DFT results

Q: What does r2SCAN+rVV10 give for Pmmn Cu<sub>3</sub>Sn(100) on a Pnma SnSe(100) substrate (remark: this method failed a lab check: work of separation)?
A: The work of separation is 0.70 J/m².

Task: estimate the r2SCAN+rVV10 result for Pb(001) on TiAl-ended Ti3AlN(111) (antiperovskite structure).
Answer: work of separation 2.07 J/m², work of adhesion (at most twice the metal's surface energy) 0.93 J/m², contact angle 0 degrees and spacing 2.37 Å

Q: What does r2SCAN+rVV10 give for Pbca ZnAs(010) on a R-3m Sr<sub>3</sub>V<sub>2</sub>O<sub>8</sub>(01-12) substrate?
A: The work of separation is 0.75 J/m², the shortest distance across is 1.94 Å and the interface dipole is 1.06 eV.

Q: What does r2SCAN+rVV10 give for F-43m GaP(110) on a Fm-3m GeTe(100) substrate?
A: The work of separation is 0.57 J/m², the shortest distance across is 2.43 Å and the interface dipole is 0.29 eV.

Task: estimate the r2SCAN+rVV10 result for I-42d AgAlSe<sub>2</sub>(101) on a P4<sub>2</sub>/mnm TiO<sub>2</sub>(110) substrate.
Answer: work of separation 0.884 J/m², shortest distance across 1.84 Å and interface dipole 1.10 eV

Task: estimate the r2SCAN+rVV10 result for R-3m Sr<sub>3</sub>P<sub>2</sub>O<sub>8</sub>(01-12) on an Ia-3 Lu<sub>2</sub>O<sub>3</sub>(110) substrate.
Answer: work of separation 1.61 J/m², shortest distance across 2.12 Å and interface dipole -0.14 eV

Task: estimate the r2SCAN+rVV10 result for P-6m2 NbN(10-10) on R-3m RbErO2(0001) (remark: this method failed a lab check: work of separation).
Answer: work of separation 0.62 J/m²

Task: estimate the r2SCAN+rVV10 result for I-42d CuAlS<sub>2</sub>(101) on an Amm2 BaTiO<sub>3</sub>(010) substrate.
Answer: work of separation 1.44 J/m², shortest distance across 1.77 Å and interface dipole 2.09 eV

Task: estimate the r2SCAN+rVV10 result for Fm-3m Al(110) on Fdd2 Sr3As4(010) (remark: this method failed a lab check: work of separation).
Answer: work of separation 0.810 J/m²

Q: What does r2SCAN+rVV10 give for double-layer LuPS<sub>4</sub> (remark: this method failed a lab check: work of separation)?
A: The work of separation is 0.227 J/m².

Task: estimate the r2SCAN+rVV10 result for P6<sub>3</sub>mc ZnS(10-10) [4H polytype] on a Pmn2<sub>1</sub> Ag<sub>3</sub>PS<sub>4</sub>(010) substrate.
Answer: work of separation 0.499 J/m², shortest distance across 2.43 Å and interface dipole 0.192 eV

Q: What does r2SCAN+rVV10 give for F-43m SiC(110) on a Cmc2<sub>1</sub> Si<sub>2</sub>N<sub>2</sub>O(110) substrate?
A: The work of separation is 2.32 J/m², the shortest distance across is 1.48 Å and the interface dipole is 0.11 eV.

Q: What does r2SCAN+rVV10 give for P6<sub>3</sub>/mmc NbSe<sub>2</sub>(0001) on an I-42d CuGaTe<sub>2</sub>(103) substrate (remark: this method failed a lab check: work of separation)?
A: The work of separation is 0.358 J/m².

Task: estimate the r2SCAN+rVV10 result for Fm-3m NbN(100) on Ia-3 In2O3(100) (remark: this method failed a lab check: work of separation).
Answer: work of separation 1.64 J/m²

Task: estimate the r2SCAN+rVV10 result for Fm-3m Al(111) on a Fd-3m LaRh<sub>2</sub>(111) substrate.
Answer: work of separation 3.68 J/m², shortest distance across 2.43 Å and contact potential 1.06 eV

Task: estimate the r2SCAN+rVV10 result for Sb(0001) on W2C(101) (ζ-Fe2N structure).
Answer: work of separation 1.58 J/m², work of adhesion (at most twice the metal's surface energy) 0.601 J/m², contact angle 0 degrees and spacing 2.23 Å

Task: estimate the r2SCAN+rVV10 result for C2/c Cs2PaF7(001) on P4/mbm RbAlF4(111).
Answer: work of separation 0.616 J/m², shortest distance across 1.87 Å and interface dipole -1.42 eV

Q: What does r2SCAN+rVV10 give for Pm-3m PbTiO<sub>3</sub>(110) on an I-42d CuGaSe<sub>2</sub>(110) substrate?
A: The work of separation is 1.14 J/m², the shortest distance across is 1.86 Å and the interface dipole is -1.53 eV.

Task: estimate the r2SCAN+rVV10 result for Fd-3m LaRu<sub>2</sub>(100) on an I4/mmm BaO<sub>2</sub>(001) substrate (remark: this method failed a lab check: work of separation).
Answer: work of separation 5.04 J/m²

Task: estimate the r2SCAN+rVV10 result for P63/mmc WB2(0001) on C2/m BiSe2(10-1) (remark: this method failed a lab check: work of separation).
Answer: work of separation 3.39 J/m²

Q: What does r2SCAN+rVV10 give for Cu(001) deposited on Ga<sub>2</sub>O<sub>3</sub>(010) (β-gallia structure) (remark: this method failed a lab check: a work of adhesion's change between two substrates)?
A: The work of separation is 1.81 J/m², the work of adhesion (at most twice the metal's surface energy) is 1.81 J/m² and the contact angle is 96 degrees.

Task: estimate the r2SCAN+rVV10 result for I4/m Nb5Te4(110) on Fm-3m Au(111).
Answer: work of separation 1.21 J/m², shortest distance across 2.73 Å and contact potential -1.38 eV

Q: What does r2SCAN+rVV10 give for Fm-3m Na2Se(111) on C2/c Bi2Se3O10(100)?
A: The work of separation is 0.436 J/m², the shortest distance across is 2.23 Å and the interface dipole is -2.32 eV.

Task: estimate the r2SCAN+rVV10 result for C2/c V<sub>2</sub>Se<sub>9</sub>(110) on a P6<sub>3</sub>/m LaBr<sub>3</sub>(10-11) substrate.
Answer: work of separation 0.22 J/m², shortest distance across 2.55 Å and interface dipole -0.38 eV

Q: What does r2SCAN+rVV10 give for Pnma CaH<sub>2</sub>(011) on a R-3m LaCuO<sub>2</sub>(01-12) substrate?
A: The work of separation is 1.11 J/m², the shortest distance across is 2.29 Å and the interface dipole is 0.500 eV.

Q: What does r2SCAN+rVV10 give for Cmcm Hf3AlN(001) on R-3 CaSnO3(10-14) (remark: this method failed a lab check: work of separation)?
A: The work of separation is 3.30 J/m².

Q: What does r2SCAN+rVV10 give for P42/mnm RuIn3(001) on R-3m BaSiF6(10-10)?
A: The work of separation is 0.42 J/m², the shortest distance across is 2.44 Å and the interface dipole is 0.25 eV.

Task: estimate the r2SCAN+rVV10 result for F-43m ZnSe(110) on P-4m2 Ga2AsP(112) [zincblende (110)], fit 2.
Answer: work of separation 1.44 J/m², shortest distance across 2.32 Å and interface dipole -0.07 eV

Task: estimate the r2SCAN+rVV10 result for Fm-3m Ca(110) on a Cmc2<sub>1</sub> Mg<sub>2</sub>PN<sub>3</sub>(100) substrate (remark: this method failed a lab check: work of separation).
Answer: work of separation 1.14 J/m²

Task: estimate the r2SCAN+rVV10 result for CuZn(110) deposited on MoB(110) (α-MoB type).
Answer: work of separation 3.09 J/m², work of adhesion (at most twice the metal's surface energy) 3.09 J/m², contact angle 24 degrees and spacing 1.52 Å

Q: What does r2SCAN+rVV10 give for V(110) deposited on Mg-ended KMgF<sub>3</sub>(001) (cubic perovskite type) (remark: this method failed a lab check: a work of adhesion's change between two substrates)?
A: The work of separation is 0.62 J/m², the work of adhesion (at most twice the metal's surface energy) is 0.62 J/m² and the contact angle is 142 degrees.

Task: estimate the r2SCAN+rVV10 result for Fm-3m Cu(111) on P-6m2 InSe(0001) (remark: this method failed a lab check: work of separation).
Answer: work of separation 0.799 J/m²